DFT results

- Ag3 Ga2 Zn8 [R-3m]: r²SCAN interband imaginary permittivity ε″ at 3 eV 11, interband imaginary permittivity ε″ at 5 eV 3.0
- Co1 V1 [Pm-3m]: r²SCAN interband imaginary permittivity ε″ at 3 eV 35, interband imaginary permittivity ε″ at 5 eV 8.7
- Al1 Ca2 Ge3 Ir4 [P-4m2]: r²SCAN interband imaginary permittivity ε″ at 3 eV 11, interband imaginary permittivity ε″ at 5 eV 5.8
- hexagonal MnCoSi: r²SCAN interband imaginary permittivity ε″ at 3 eV 11, interband imaginary permittivity ε″ at 5 eV 9.2
- Nb3 Sb2 Ta3 [Pmm2]: r²SCAN interband imaginary permittivity ε″ at 0.5 eV 84, interband imaginary permittivity ε″ at 0.75 eV 55, interband imaginary permittivity ε″ at 1 eV 40, interband imaginary permittivity ε″ at 1.25 eV 33, interband imaginary permittivity ε″ at 1.5 eV 35, interband imaginary permittivity ε″ at 2 eV 25
- B2 Hf2 Ru5 Si1 [P4/mbm]: r²SCAN interband imaginary permittivity ε″ at 0.5 eV 36, interband imaginary permittivity ε″ at 0.75 eV 26, interband imaginary permittivity ε″ at 1 eV 19, interband imaginary permittivity ε″ at 1.25 eV 11, interband imaginary permittivity ε″ at 1.5 eV 12, interband imaginary permittivity ε″ at 2 eV 18
- Ir1 Ni4 Zr1 [F-43m]: r²SCAN interband imaginary permittivity ε″ at 3 eV 17, interband imaginary permittivity ε″ at 5 eV 9.1
- Al1 Pt4 Sc5 [P4/mmm]: r²SCAN interband imaginary permittivity ε″ at 0.5 eV 55, interband imaginary permittivity ε″ at 0.75 eV 44, interband imaginary permittivity ε″ at 1 eV 20, interband imaginary permittivity ε″ at 1.25 eV 12, interband imaginary permittivity ε″ at 1.5 eV 12, interband imaginary permittivity ε″ at 2 eV 9.4